Computed values

When Fe4InAlB4 (space group Cmmm) is calculated with DFT-PBEsol (remark: not the ground state), the total magnetic moment is 4.45 μB/formula unit. We ran mBJ on cesium hexafluoroosmate(V) (space group R-3m) (remark: other calculations of this phase find no net moment) and found that its net magnetic moment is 3.00 μB per formula unit. We ran OFR2 on UV2O6 (space group P-31m) and found that its total magnetic moment is 4.00 μB per formula unit. When ZnPuF6·3H2O (space group P-1) is calculated with r2SCAN+U, the net magnetic moment is 4.00 μB/formula unit. We ran DFT-r2SCAN on Al3CrZr24N32 (space group P-3m1) (remark: the magnetic order is undecided) and found that its magnetic moment per formula unit is 2.61 μB. We ran DFT-r2SCAN on VW5B3 (space group Cm) and found that its magnetic moment is 0.00 μB/formula unit. We ran DFT-r2SCAN on Sc2Rh3Ir3B (space group R3m) and found that its magnetic moment is 0.00 μB/formula unit. We ran DFT (LDA) on Cs2LiFeCl6 (space group Fm-3m) (remark: not the ground state) and found that its net magnetic moment is 5.0 μB per formula unit. We ran vdW-DF2 on HfTi3Se8 (space group Cmmm) (remark: another spin order may be lower) and found that its net magnetisation is 1.27 μB per formula unit. When tetragonal thallium monoselenide (space group I4/mcm) is calculated with DFT-r2SCAN, the magnetic moment is 0.00 μB/formula unit. When ThPt2 (space group I4/mmm) is calculated with r2SCAN+D4, the magnetic moment per formula unit is 0.00 μB. When LiICl6 (space group R-3) is calculated with r2SCAN+rVV10, the magnetic moment is 0.00 μB per formula unit. We ran DFT-PBEsol on NaNdSe2 (space group R-3m) (remark: other calculations of this phase find no net moment) and found that its total spin moment per formula unit is 3.0 μB. When C14 YOs2 (space group P63/mmc) is calculated with DFT (LDA), the net magnetisation is 0.00 μB per formula unit. We ran DFT-r2SCAN on CdSbSe2I (space group R3m) and found that its magnetic moment per formula unit is 0.00 μB. When CoThI (space group P-3m1) is calculated with r2SCAN+rVV10, the magnetic moment is 0.00 μB/formula unit. When Ag2BeGeS4 (space group I-4) is calculated with r2SCAN+rVV10, the total spin moment is 0.00 μB/formula unit. We ran DFT-r2SCAN on Mg2AsP (space group P212121) and found that its total magnetic moment per formula unit is 0.00 μB. When CrOF2 (space group C2/c) is calculated with DFT-r2SCAN, the M_tot per f.u. is 2.0 Bohr magnetons. When La2Co2Cu (space group Immm) is calculated with DFT-r2SCAN, the total magnetic moment is 0.00 μB per formula unit. We ran r2SCAN+D4 on Hg(SCN)Cl (space group Pnma) and found that its total spin moment per formula unit is 0.00 μB. We ran DFT-r2SCAN on CsMgScS3 (space group Cmcm) and found that its magnetic moment per formula unit is 0.00 μB. We ran DFT-PBEsol on InFeO3 (space group R-3) and found that its magnetic moment per formula unit is 0.00 μB. We ran DFT-r2SCAN on CrNi2P2O8 (space group P21/c) and found that its net magnetic moment is 0.00 μB/formula unit.